Calculated properties

crystal & space group & method & result \\
\hline
NiIr3 & R-3m & r²SCAN & total magnetic moment per atom 0.19 Bohr magnetons per atom \\
Ca2Ag4In3 & No. 164 & r²SCAN & perceptual lightness L* 88; a* value 0.00; b* value 3; colour coordinate C* (CIELAB) 3 \\
BaRuF6 & No. 166 & r²SCAN shifted to the HSE06 gap & refractive index in the long-wavelength limit 1.65; high-frequency dielectric constant ε_∞ 2.73; index of refraction n for 589 nm light 1.68; Δn(λ → ∞) 0.037; birefringence (λ = 589 nm) 0.043; E_onset (direct absorption, α = 1/μm) 2.56 eV \\
CaPd6Zn5 & No. 65 & r²SCAN & ρλ figure of merit along the worst transport axis 19.3 ×10⁻¹⁶ Ω m² \\